First-principles data

formula  symmetry  case  functional  result
Mn3GeI8  No. 166  -  r²SCAN+U+rVV10  splitting between the top valence band and the next same-spin band 0.07 eV
Nb2W  -  thin film exposing the (001) face, thickness of about 10 Å, with substitution of the outermost Nb by Ta  vdW-DF  D(E) averaged from about 0.2 eV below to about 0.2 eV above E_F 1.135 states/eV per atom